DFT-r2SCAN run on CsRb2KAu4 (R-3m) finished: cell volume V (hexagonal axes) = 829.7 Å³, number of formula units Z = 3